Computed values

VMnFeSn (F-43m) / DFT-r2SCAN (remark: doubtful: a missing or small moment may come from starting with too little spin, or none) / unit cell volume 208.5 Å³ / number of atoms in the cell 16
NiCo9 (R-3m) / DFT-r2SCAN / unit cell volume (hexagonal axes) 323.4 Å³ / number of formula units Z 3
SnRu4La4GeSi2 (I4mm) / DFT-PBEsol / unit cell volume 524.0 Å³ / number of formula units Z 2
In2Al3NAs4 (Imm2) / SCAN+rVV10 / unit cell volume 432.3 Å³ / number of formula units Z 2 / volume per atom 21.62 Å³
CaB2S4 (Cccm) / DFT-HSE06 / unit cell volume 505.3 Å³ / number of formula units Z 4
Ti2Al2Se4S3 (P-3m1) / vdW-DF3-opt2 / unit cell volume (22 atoms) 454.5 Å³ / volume per atom 20.66 Å³
ordered HgSe0.5Te0.5 (P3m1) / PET-OMat-S+D3(BJ) (machine-learned potential) / unit cell volume 129.5 Å³ / number of atoms in the cell 4
LiI (Fm-3m) / SevenNet-l3i5 (machine-learned potential) / unit cell volume (Z = 4) 218.3 Å³
MnNiP2 (Pmc21) / r2SCAN+rVV10 / unit cell volume (8 atoms) 95.36 Å³
NbTiCN (I4_1md) / DFT-PBEsol / unit cell volume (Z = 4) 163.5 Å³ / volume per atom 10.22 Å³
SnGe2O6 (C2) / MACE-MPA-0 (machine-learned potential) / unit cell volume (18 atoms) 282.9 Å³ / volume per atom 15.72 Å³
ZnMn2N (Cmcm) / DFT-r2SCAN / unit cell volume (Z = 4) 188.5 Å³
InAl7Te16O44 (P1) / r2SCANh / unit cell volume 993.5 Å³ / number of formula units Z 1
ScIBr (P2_1/m) / r2SCAN+rVV10 / unit cell volume 186.3 Å³ / number of formula units Z 2
SnHgBa (P6_3/mmc) / DFT-r2SCAN / unit cell volume 205.4 Å³ / number of atoms in the cell 6 / volume per atom 34.24 Å³
Zn6Cu4PdCo (I4/mmm) / r2SCAN+rVV10 / unit cell volume 297.0 Å³ / number of atoms in the cell 24
thorium oxide sulfide (ThOS) (P4/nmm) / revPBE / unit cell volume (6 atoms) 109.0 Å³
Al10TaW (P312) / PET-OMat-S (machine-learned potential) / unit cell volume (12 atoms) 190.0 Å³
CsYTe2 (R3m) / PET-OMat-S+D3(BJ) (machine-learned potential) / unit cell volume (hexagonal axes, Z = 3) 459.9 Å³
AuNi3Sc4 (R-3m) / DFT-r2SCAN / unit cell volume (hexagonal axes) 398.9 Å³ / number of formula units Z 3
Ta2In3O6 (P6_3/mcm) / r2SCAN+rVV10 / unit cell volume (22 atoms) 351.6 Å³ / volume per atom 15.98 Å³
TlI-type silver monochloride / DFT-PBE / unit cell volume (Z = 4) 171.4 Å³
OsK2O2F4 (C2/m) / DFT-r2SCAN (remark: doubtful: two programs disagree under PBEsol) / unit cell volume 265.0 Å³ / number of atoms in the cell 18 / volume per atom 14.72 Å³
ordered Hf0.5Ti0.5VO4 (Cmm2) / PET-OMat-S (machine-learned potential) / unit cell volume 263.7 Å³ / number of atoms in the cell 24